CoNi3Cu in R3m
functional: DFT-r2SCAN
3d orbital population per Co atom (occupied states): 7.7
occupied Co 3d band centre relative to E_F: -2.98 eV
3d orbital population per Ni atom (occupied states): 8.8
occupied Ni 3d band centre relative to E_F: -2.23 eV
3d orbital population per Cu atom (occupied states): 9.8
occupied Cu 3d band centre relative to E_F: -3.09 eV

Mg₂Y on Ge(110)
functional: DFT-r2SCAN
interfacial energy: -1.17 J m⁻²

AuScSnS3 in Cmcm, at 300 K
functional: DFT-r2SCAN
lattice thermal conductivity κ_L in the a direction: 1.7 W/(m·K)
b-direction phonon thermal conductivity k_ph: 0.61 W/(m·K)
κ_lat (c axis): 2.2 W/(m·K)

HfSiO₄ in I4₁/amd, Ti_Hf–V_O complex
functional: DFT-HSE06
pair binding energy (Ti_Hf⁰ + V_O⁺² -> (Ti_Hf–V_O)⁺², positive = bound): 0.45 eV
pair binding energy (Ti_Hf⁰ + V_O⁺¹ -> (Ti_Hf–V_O)⁺¹, positive = bound): 1.14 eV
pair binding energy (Ti_Hf⁰ + V_O⁰ -> (Ti_Hf–V_O)⁰, positive = bound): 0.40 eV
pair binding energy (Ti_Hf⁻¹ + V_O⁰ -> (Ti_Hf–V_O)⁻¹, positive = bound): 0.27 eV
pair binding energy (Ti_Hf⁻² + V_O⁰ -> (Ti_Hf–V_O)⁻², positive = bound): 0.91 eV

PdRh₂Sb in P4/mmm
functional: DFT-r2SCAN
5p orbital population per Sb atom (occupied states): 3.0
occupied Sb 5p band centre relative to E_F: -5.14 eV

Mg₄RbAs₃ in P4/mmm
functional: DFT-r2SCAN
m_e*: 0.38 m_e

rorisite (CaClF) in P4/nmm, calculated at 300 K
functional: DFT-r2SCAN
cubic anharmonicity of the forces at classical thermal amplitudes as a percentage of the harmonic term: 16
percent of heat-carrying phonon scattering due to four-phonon processes: 13
off-diagonal contribution to lattice thermal conductivity in percent: 7

Ir4CuAuZn6 in C2/m
functional: HISS
computed electronic band gap: 0.00 eV

Al₁₉MgMo₄ in P1, close dopant pair
functional: EAM (force field)
pair interaction energy (negative = attractive): -0.034 eV

Pd3O8 in R-3, on the lattice of Ni3O8
functional: DFT-PBEsol
average DOS within approximately ±0.4 eV of the Fermi level: 0.510 states/eV per atom

Hf₂KN₃ in Cmcm
functional: r²SCAN shifted to the HSE06 gap
computed blueshift of the absorption onset from the bandgap: 0.00 eV
optical absorption edge at 10 μm⁻¹ (direct transitions only): 3.69 eV
direct absorption coefficient at 589 nm: 7.6 per μm
ideal solar conversion efficiency of a 0.5 micron thick PV cell without phonon-assisted absorption: 28.1 %

RhFeScSi₂ in I-4m2
functional: DFT-r2SCAN
3p orbital population per Si atom (occupied states): 3.0
occupied Si 3p band centre relative to E_F: -3.88 eV

CsCdN₃O₆ in R3, p-type carriers
functional: r²SCAN+SOC
thermopower at 900 K for a doping level of 1e+18 cm⁻³: 800 uV/K
thermopower at 900 K for a doping level of 1e+19 cm⁻³: 602 uV/K
thermopower at 900 K for a doping level of 1e+20 cm⁻³: 404 uV/K
thermopower at 900 K for a doping level of 1e+21 cm⁻³: 204 uV/K

CaZnGeO4 in Cmcm
functional: DFT-r2SCAN
conduction-band Fröhlich electron–phonon coupling constant: 1.67
electron-polaron binding energy E_b: 106 meV
electron polaron mass: 0.47 m_e
α_h: 5.37
binding energy E_pol of a hole polaron: 375 meV
average LO phonon energy: 62 meV

ZnIrCoY₂ in Imm2
functional: DFT-r2SCAN
density of states at the Fermi level with spin-orbit coupling: 0.41 per eV per atom
cohesive energy including spin-orbit coupling: 4.65 eV atom⁻¹

In2O3 in C2/m, -3% biaxial strain in the (001) plane
functional: DFT-PBEsol
m_e*: 0.13 m_e
experiment: unstrained In2O3 (Ia-3): electron mass = 0.3 m_e (density-of-states)

Zr10Sn3Sb3 in P-62m
functional: DFT-r2SCAN
absorption cross section per particle volume (C_abs/V) for a small sphere immersed in water, 400 to 700 nm: 16 μm²/μm³
absorption cross section per particle volume (C_abs/V) for a small sphere immersed in water, 700 to 1350 nm: 5.2 μm²/μm³

DyNaSe₂ in R-3m, p-type carriers
functional: r²SCAN+SOC
largest ratio of power factor to scattering time at 300 K: 6.8 ×10¹⁰ W/(m K² s)
largest ratio of power factor to scattering time at 600 K: 19 ×10¹⁰ W/(m K² s)
largest ratio of power factor to scattering time at 900 K: 33 ×10¹⁰ W/(m K² s)

Co₃Fe in P4/mmm, neutral V_Fe, Fe-rich conditions
functional: DFT-r2SCAN
E_f: 2.53 eV

SnRhCoSc in F-43m
functional: DFT-r2SCAN
density of states at the Fermi level with spin-orbit coupling: 0.28 per eV per atom

PmNdNa₂Te₄ in P2/m
functional: r²SCAN+rVV10 shifted to the HSE06 gap
remark: 4f levels left out
computed blueshift of the absorption onset from the bandgap: 0.94 eV
optical absorption edge at 10 μm⁻¹ (direct transitions only): 2.71 eV
direct absorption coefficient at 589 nm: 0.00 per μm
ideal solar conversion efficiency of a 0.5 micron thick PV cell without phonon-assisted absorption: 5.9 %

C₂H₉FeNO₇P₂ in P-1
functional: r²SCAN+U+rVV10
V_zz(N): -0.43 ×10²¹ V/m²
electric field gradient asymmetry η at the nitrogen nucleus: 0.90
unsigned quadrupole coupling constant (QCC) of N: 0.213 MHz
highest-frequency N NQR line: 0.208 MHz
V_zz(Fe): 17.2 ×10²¹ V/m²
electric field gradient asymmetry η at the iron nucleus: 0.06

VTaO₄ in Cmmm
functional: r²SCAN+U
5d orbital population per Ta atom (occupied states): 2.3
centre of gravity of the occupied Ta 5d states with respect to the top of the valence band: -5.87 eV
3d orbital population per V atom (occupied states): 3.0
centre of gravity of the occupied V 3d states with respect to the top of the valence band: -2.38 eV
2p orbital population per O atom (occupied states): 4.9
centre of gravity of the occupied O 2p states with respect to the top of the valence band: -4.47 eV

Cu₂Pt₃ in R-3m, external pressure of 8 GPa
functional: DFT-r2SCAN
remark: without LO-TO splitting
top zone-centre optical mode: 261 cm-1